Calculated properties

Task: estimate the r²SCAN result for CsSc3Zr2N6 (P-3m1).
Answer: volume of the unit cell 161.5 Å³, number of atoms in the cell 12 and volume per atom 13.46 Å³

Q: What does r²SCAN give for Mo4ZrN4 (I4/m)?
A: The unit-cell volume (18 atoms) is 200.3 Å³.

Task: estimate the r²SCAN result for YAgSe2 (C2/m).
Answer: unit cell volume (16 atoms) 419.5 Å³

Task: estimate the DFT-LDA result for KCuTe (Cmcm).
Answer: unit cell volume (Z = 4) 451.0 Å³

Q: What does r²SCAN give for CaSiO3 (Imma)?
A: The unit cell volume is 182.2 Å³ and the number of formula units Z is 4.

Task: estimate the GGA-PBE result for Ba2ZrPbO6 (P4/mmm).
Answer: volume of the unit cell (10 atoms) 156.8 Å³ and volume per atom 15.68 Å³

Task: estimate the r2SCAN+U result for Cs2U3WO12 (C2/m).
Answer: unit cell volume 667.8 Å³, number of atoms in the cell 36 and volume per atom 18.55 Å³

Q: What does PET-OMat-S (machine-learned potential) give for ordered Ta0.5Nb0.5Co3 (P-6m2)?
A: The unit cell volume (8 atoms) is 96.30 Å³.